When LiCuGa2Se2S2 (C2) (+2.4% biaxial strain in the (010) plane, other dimensions held) is calculated with PET-OMat-S+D3(BJ) (machine-learned potential), the energy relative to the unstrained structure is 8.845 meV per atom and the average in-plane stress (σ_xx + σ_yy)/2 (tensile > 0) is 2.760 GPa.